{"formula": "HgPbCa2Cl8", "sg": "#10", "xc": "r2SCAN+rVV10 shifted to the HSE06 gap", "refractive index n (λ → ∞)": 1.85, "high-frequency relative permittivity": 3.43, "refractive index at a wavelength of 589 nm": 1.90, "optical anisotropy Δn in the long-wavelength limit": 0.052, "589 nm birefringence": 0.057, "reciprocal dispersive power": 27}